Calculations on CoRhZnB in P2₁, #4 with DFT (r2SCAN) yield a unit cell volume of 87.39 Å³, a number of atoms in the cell of 8 and a volume per atom of 10.92 Å³.
Calculations on ThRh₃ in Pm3̄m, #221 with PET-OMat (a learned potential that was trained on PBE), at its own relaxed structure and not DFT's yield a unit cell volume (4 atoms) of 70.36 Å³.
Calculations on SnS₂ in Fd3̄m, #227 with PET-OMat-S+D3(BJ) (machine-learned potential) yield a volume of the conventional unit cell (Z = 16) of 1104 Å³.
Calculations on CrMnB₄ in Pmmm, #47 with PET-OMat-S (machine-learned potential) (remark: not the ground state) yield a unit cell volume (Z = 1) of 45.38 Å³.
Calculations on CaHSeI in C2/m, #12 with r2SCAN+rVV10 yield a unit cell volume (Z = 4) of 461.6 Å³.
With PET-OMat-S (machine-learned potential), we obtain for VW₂GeSi₅ in I4mm, #107 a unit-cell volume (18 atoms) of 246.8 Å³.
Calculations on Rb3K3Hg3Te2Se in Imm2 with DFT (PBEsol) yield a unit cell volume (24 atoms) of 831.0 Å³ and a volume per atom of 34.63 Å³.
With BEEF-vdW, we obtain for V₈Ge in I4/mmm, #139 a cell volume V of 244.8 Å³ and a number of formula units Z of 2.
Calculations on CuNbO₃ in R3c, #161 with DFT (r2SCAN) yield a unit cell volume (hexagonal axes) of 332.7 Å³ and a number of atoms in the cell of 30.
With PET-OMAD-S+D3(BJ) (machine-learned potential), we obtain for LiICl2 in P63/mmc a cell volume of 192.3 Å³, a number of formula units Z of 2 and a volume per atom of 24.03 Å³.
With optPBE-vdW, we obtain for Sr₂AlNbO₆ in I4/m, #87 (remark: doubtful) a unit-cell volume (Z = 2) of 242.6 Å³ and a volume per atom of 12.13 Å³.
Calculations on V₂Al in Cmcm, #63 with PET-OMat-S (machine-learned potential) yield a unit cell volume of 168.6 Å³, a number of formula units Z of 4 and a volume per atom of 14.05 Å³.
With DFT (r2SCAN), we obtain for Y₇Mg₃Ge₈ in P2₁, #4 a unit cell volume (Z = 2) of 801.0 Å³.
With DFT (PBEsol), we obtain for Cd2Hg2S3Se in Cm a cell volume V of 416.5 Å³, a number of formula units Z of 2 and a volume per atom of 26.03 Å³.
Calculations on MgUI₆ in P3̄1m, #162 with r2SCAN+rVV10 yield a volume of the conventional unit cell of 330.6 Å³ and a number of formula units Z of 1.
Calculations on OsPt₂Sb₂As₂Te₂ in Pbca, #61 with r2SCAN+rVV10 yield a unit cell volume (36 atoms) of 755.3 Å³.